Calculated properties

| Crystal | Space group | Method | Phonon cut-off frequency ν_max [cm^-1] | Highest LO phonon frequency at Γ [cm^-1] | Average phonon frequency [cm^-1] | First-moment Debye temperature [K] | Maximum phonon gap [cm^-1] | Zero-point energy (ZPE) [meV atom⁻¹] |
|---|---|---|---|---|---|---|---|---|
| Mg2ZnSeS2 | Cmc21 | r²SCAN | 402 | 402 | 216 | 414 | 0 | 40.1 |